DFT results

MgHfO$_3$ (Pnma, #62); r2SCAN shifted to the HSE06 gap; refractive index at long wavelengths 1.95; electronic permittivity 3.81; refractive index at 589 nm 1.98; birefringence at long wavelengths 0.028; birefringence at 589 nm 0.030; Abbe number 45
C$_{18}$H$_{20}$N$_6$O$_6$ (P$\bar{1}$, #2); r2SCAN+rVV10 shifted to the HSE06 gap; refractive index at long wavelengths 1.77; electronic permittivity 3.14; refractive index at 589 nm 1.82; birefringence at long wavelengths 0.312; birefringence at 589 nm 0.350; Abbe number 21
Ga$_2$ZrBr$_4$Cl$_2$ (C2/m, #12); r2SCAN+rVV10 shifted to the HSE06 gap; refractive index at long wavelengths 2.13; electronic permittivity 4.55; refractive index at 589 nm 2.25; birefringence at long wavelengths 0.098; birefringence at 589 nm 0.139; Abbe number 12
NaLiCaBr$_4$ (Imma, #74); r2SCAN+rVV10 shifted to the HSE06 gap; refractive index at long wavelengths 1.72; electronic permittivity 2.95; refractive index at 589 nm 1.75; birefringence at long wavelengths 0.011; birefringence at 589 nm 0.012; Abbe number 36